Computed values

Task: estimate the r2SCAN and r2SCAN+rVV10 result for Sr4Te2SeS (space group P2/m).
Answer: electronic permittivity 5.02, ionic permittivity 5.56, refractive index 2.24, birefringence 0.013, reflectance below the gap 0.147 and electronic polarisability 35.8 Å³ per formula unit

Q: What does HSE06 hybrid DFT give for CH3NH3AsO2·H2O (space group No. 4)?
A: The electronic permittivity is 2.52, the refractive index is 1.59, the birefringence is 0.103, the reflectance below the gap is 0.051 and the electronic polarisability is 10.3 Å³ per formula unit.

Task: estimate the r2SCAN meta-GGA result for K2CrO4 (space group No. 62).
Answer: electronic permittivity 2.70

Q: What does r2SCAN+U and HSE06 give for CrSnVO6 (space group No. 102)?
A: The electronic permittivity is 6.41, the ionic permittivity is 29.9, the refractive index is 2.53, the birefringence is 0.142, the reflectance below the gap is 0.188 and the electronic polarisability is 14.6 Å³ per formula unit.